First-principles data

According to PET-OMat-S (machine-learned potential), AlS4SrV (space group P4/nbm, #125) has a conventional cell volume of 343.2 Å³, a number of formula units Z of 2 and a volume per atom of 24.51 Å³.